DFT results

HSE06 predicts that LuScGe2O7 (space group C2) has a frequency of the lowest Γ-point optical mode (negative values denote imaginary frequencies) of 88.79 cm-1. PBEsol gives AlGa2NAs2 (space group Imm2) (+1.5% uniaxial strain along [100]) a frequency of the lowest Γ-point optical mode (negative values denote imaginary frequencies) of 64.61 cm-1. HSE12 gives Mg3N2 (space group P6_3/mmc) (-2.25% biaxial strain in the (0001) plane, other dimensions held) a frequency of the lowest Γ-point optical mode (negative values denote imaginary frequencies) of 143.1 cm-1. PBEsol gives RbLiZnF6 (space group P312) (on the lattice of RbLiHgF6) a frequency of the lowest Γ-point optical mode (negative values denote imaginary frequencies) of 53.22 cm-1. PBEsol gives InGaSTe2 (space group Cc) (-1.5% biaxial strain in the (001) plane) a frequency of the lowest Γ-point optical mode (negative values denote imaginary frequencies) of 35.38 cm-1. r2SCAN+D3(BJ) predicts that Cs2Ti2O5 (space group C2/m) has a frequency of the lowest Γ-point optical mode (negative values denote imaginary frequencies) of 50.65 cm-1, an average ε_∞ of 3.619 and a long-wavelength refractive index n_∞ averaged over polarisation directions of 1.902. r2SCAN gives GeSi7C2 (space group R3m) a frequency of the lowest Γ-point optical mode (negative values denote imaginary frequencies) of 85.85 cm-1. r2SCAN predicts that Sc3Co6AlIn2 (space group C2/m) has a frequency of the lowest Γ-point optical mode (negative values denote imaginary frequencies) of 102.8 cm-1. LDA gives YRhTe (space group F-43m) a frequency of the lowest Γ-point optical mode (negative values denote imaginary frequencies) of 150.6 cm-1. PBEsol predicts that Sn2Cd3SSe4 (space group R3m) has a frequency of the lowest Γ-point optical mode (negative values denote imaginary frequencies) of 41.32 cm-1. PBEsol predicts that Cs3RbPd2Te4 (space group C2) (at 4 GPa) has a frequency of the lowest Γ-point optical mode (negative values denote imaginary frequencies) of 29.58 cm-1. PBEsol predicts that Al6WO12 (space group R-3) (at 6 GPa) has a frequency of the lowest Γ-point optical mode (negative values denote imaginary frequencies) of 192.0 cm-1, an average ε_∞ of 4.281, a long-wavelength refractive index n_∞ averaged over polarisation directions of 2.069 and a refractive index difference n_e − n_o of -0.040. r2SCAN+D3(BJ) predicts that TiSn3Se8 (space group P2/m) (+3.6% uniaxial strain along [100]) has a frequency of the lowest Γ-point optical mode (negative values denote imaginary frequencies) of -83.99 cm-1. PET-OMat-S (machine-learned potential) gives Mg4TeSe3 (space group Pm-3m) a frequency of the lowest Γ-point optical mode (negative values denote imaginary frequencies) of 53.05 cm-1. r2SCAN+D3(BJ) gives Sn3VS7Te (space group P3m1) (on the lattice of Sn3ZrS7Te) a frequency of the lowest Γ-point optical mode (negative values denote imaginary frequencies) of 13.11 cm-1. WC gives BaCuSn (space group P-6m2) a frequency of the lowest Γ-point optical mode (negative values denote imaginary frequencies) of 76.82 cm-1.